tetragonal CaIrAs (No. 109), 193Ir Mössbauer parameters; r2SCAN meta-GGA; δ(Ir) relative to metallic Ir 0.49 mm/s
C5N4 (R3c), +2.25% shear strain between [1-100] and [11-20]; HSE06+BSE; binding energy of the lowest Q = 0 exciton 3.277 eV; optical gap (lowest bright exciton) 5.415 eV; real part of the complex refractive index at 589 nm with excitonic effects 1.665
tetragonal xenon tetrafluoride (No. 87), pressurized to 4 GPa; evGW@r2SCAN; computed E$_{gap}$ 7.97 eV
Ba2HfO4 (I4/mmm); r2SCAN meta-GGA; CBM effective mass 0.56 m_e
tetragonal LiNi$_{2}$P$_{2}$ (No. 139); r2SCAN meta-GGA; Drude plasma frequency in the a direction 4.6 eV; plasma energy along the c axis 4.5 eV
tetragonal germanium monosulfide (No. 129), (100)-oriented surface, a half-occupied layer of GeS termination above GeS; r2SCAN+rVV10; shift of the outer Ge atoms toward the vacuum, relative to the slab midplane 0.02 Å; shift of the outer S atoms toward the vacuum, relative to the slab midplane 0.07 Å
hexagonal TaNb$_{2}$CdP$_{2}$S$_{2}$ (No. 187); r2SCAN meta-GGA; cell volume per atom 18.3 Å³ per atom
body-centered cubic Nb(110) on top of trigonal Si$_{3}$N$_{4}$(10-10); r2SCAN+rVV10 (remark: this method failed a lab check: work of separation); work per unit area to separate the interface into two free surfaces 4.01 J m-2
hexagonal Hf$_{4}$SnC$_{3}$ (No. 194); r2SCAN meta-GGA; absorptive part of the interband relative permittivity at 3 eV 13; absorptive part of the interband relative permittivity at 5 eV 9.5
trigonal RbLiRuCl$_{6}$ (No. 149), 99Ru Mössbauer parameters; r2SCAN+rVV10; δ(Ru) relative to metallic Ru -0.39 mm/s; eQV_zz(Ru) -1.66 mm/s; main component V$_{zz}$ of the EFG tensor at Ru -21.4 ×10²¹ V/m²; EFG asymmetry parameter η at the Ru site 0.00
tetragonal DyOs$_{2}$Si$_{2}$ (No. 139); r2SCAN meta-GGA; σ$_{abs}$/V for a small spherical nanoparticle in water at λ = 400–700 nm 18 μm²/μm³; σ$_{abs}$/V for a small spherical nanoparticle in water at λ = 700–1350 nm 8.4 μm²/μm³
La2Mg16Ga (R3m); r2SCAN meta-GGA; 11 component of the elastic stiffness tensor in Voigt notation 85.4 GPa; 12 component of the elastic stiffness tensor in Voigt notation 22.1 GPa; 13 component of the elastic stiffness tensor in Voigt notation 13.9 GPa; 33 component of the elastic stiffness tensor in Voigt notation 95.9 GPa; 44 component of the elastic stiffness tensor in Voigt notation 32.6 GPa; 14 component of the elastic stiffness tensor in Voigt notation -1.6 GPa
ZrTi4N6 (Cmcm); r2SCAN meta-GGA; computed E$_{gap}$ 0.00 eV
tetragonal MnPd$_{6}$Ag (No. 123); r2SCAN meta-GGA; main component V$_{zz}$ of the EFG tensor at Mn -0.46 ×10²¹ V/m²; EFG asymmetry parameter η at the Mn site 0.00; magnitude of C$_{Q}$(Mn) 3.69 MHz; highest-frequency Mn NQR line 1.11 MHz; main component V$_{zz}$ of the EFG tensor at Ag 0.57 ×10²¹ V/m²; EFG asymmetry parameter η at the Ag site 0.00
triclinic Sr$_{3}$VO$_{5}$ (No. 1); r2SCAN+U; maximum local magnetic moment 0.77 μB; μ_0M_s 0.00 T; lowest energy among non-FM spin configurations, referenced to FM -4 meV per magnetic atom
tetragonal ordered Cu$_{2}$Cd$_{0.5}$Zn$_{0.5}$SnS$_{4}$ (No. 111), Zn antisite on the Cu site (Zn$_{Cu}$); r2SCAN with HSE06 band edges; transition level ε(0/+) measured from the VBM 1.12 eV; transition level ε(0/+) measured down from the CBM 0.01 eV
monoclinic potassium hexaiodotellurate (No. 14), missing I atom (v$_{I}$), Wyckoff position 4e at (0.16, 0.0, 0.25), chemical potentials fixed by the host's decomposition products; r2SCAN+rVV10 with HSE06 band edges; charge-state +1 formation energy (E$_{F}$ at the VB maximum) -0.05 eV; charge-state 0 formation energy (E$_{F}$ at the VB maximum) 0.91 eV; charge-state -1 formation energy (E$_{F}$ at the VB maximum) 2.41 eV
cubic Cd$_{3}$MnS$_{4}$ (No. 215); r2SCAN+rVV10; Bader partial charge averaged over Cd sites 0.93 e; Bader partial charge averaged over Mn sites 1.23 e; Bader partial charge averaged over S sites -1.00 e
tetragonal CrPd$_{9}$Sb$_{2}$ (No. 123); r2SCAN meta-GGA; computed electronic band gap E$_{g}$ with SOC included 0.00 eV
C4H12N2NiO6S2 (P21/c); r2SCAN+rVV10; m$_{h}$* (22° from a) 4.8 m_e; m*$_{h}$,b 6.2 m_e; hole mass m$_{h}$ at 14 degrees from [101] 17 m_e
rhombohedral ZnAl$_{10}$O$_{16}$ (No. 160), Al self-interstitial (Al$_{i}$), in the growth regime where the defect forms most readily; r2SCAN with HSE06 band edges (remark: further charges may be stable); formation energy with the Fermi level at midgap -0.12 eV
cubic Au$_{3}$NbTe$_{4}$ (No. 215), temperature: 900, bands: hse06, carriers: electrons, doping: 19; AMSET without the carriers' screening of phonons (r2SCAN's bands fitted to HSE06's, with spin-orbit coupling); S (AMSET, n$_{e}$ = 10¹⁹ cm⁻³, T = 900 K) -626 μV K⁻¹; (S²σ)_max (n-type, T = 900 K, AMSET) 27.0 μW/(cm K²); n-type PF_max at 900 K (AMSET, best axis) 27.0 μW/(cm K²); ratio of the maximum n-type power factor along the best axis to the worst-axis power factor at the same carrier concentration (AMSET, 900 K) 1.0; maximum figure of merit zT under electron doping at 900 K using an assumed lattice thermal conductivity 1.64
ZnN6 (C2); r2SCAN+D3(BJ)-ATM (remark: doubtful); CBM effective mass 1.44 m_e
tetragonal HfZr$_{2}$Pt$_{4}$Sb$_{4}$ (No. 121), hole carriers; HSE06 + SOC; Seebeck coefficient α for a doping density of 1e+18/cm³ at 300 K 512 μV K⁻¹; Seebeck coefficient α for a doping density of 1e+19/cm³ at 300 K 319 μV K⁻¹; Seebeck coefficient α for a doping density of 1e+20/cm³ at 300 K 154 μV K⁻¹; Seebeck coefficient α for a doping density of 1e+21/cm³ at 300 K 55 μV K⁻¹
hexagonal gallium telluride (No. 194); HSE06 hybrid DFT; formation energy -0.46 eV atom⁻¹; vs experiment: GaTe (C2/m): formation enthalpy -78.8 kJ/mol, or -0.40835 eV/atom (298 K, calorimetry)
hexagonal ZrAgCu (No. 187); r2SCAN meta-GGA; cell volume per atom 16.9 Å³ per atom
monoclinic SrPd$_{4}$P$_{6}$ (No. 15); r2SCAN shifted to the HSE06 gap; refractive index (589 nm, 41° from c) 4.32; n (λ = 589 nm, E at 41° to a) 4.65; refractive index n along [010] at λ = 589 nm 5.06
δ-Pd$_{2}$Al$_{3}$ (No. 164); SOGGA; D(E) averaged from about 0.4 eV below to about 0.4 eV above E$_{F}$ 0.239 states/eV per atom
monoclinic LaIrF$_{7}$ (No. 14); r2SCAN meta-GGA; mean force-constant self-term for La 213 N/m; mean force-constant self-term for Ir 811 N/m; mean force-constant self-term for F 137 N/m
tetragonal TaMn$_{2}$Pt$_{3}$ (No. 123); r2SCAN meta-GGA; total DOS at the Fermi energy calculated with SOC 0.25 per eV per atom; cohesive energy with SOC 5.62 eV atom⁻¹
trigonal Hf$_{2}$NbS$_{3}$Te$_{3}$ (No. 156); PBEsol+DMFT; long-time d-shell moment in the paramagnet (maximum over sites) 0.359 μB; largest instantaneous d-shell magnetic moment 1.765 μB; mass enhancement factor 1.175
monoclinic PdSiSe$_{3}$ (No. 12), (20-1)-oriented surface, Se termination above Pd; r2SCAN+rVV10; γ$_{surf}$ 0.17 J m-2